Calculated properties

When rhombohedral IrRh3P4S4 (space group R3, #146) is calculated with WC (remark: doubtful: it includes the strain energy of another functional's geometry), the energy of mixing from IrPS and RhPS in the P213 structure is -0.453 meV/atom.